DFT results

1. Co4 In5 Ni1 (space group P4/mmm): MACE-MPA-0 (machine-learned potential) unit cell volume (10 atoms) 153.4 Å³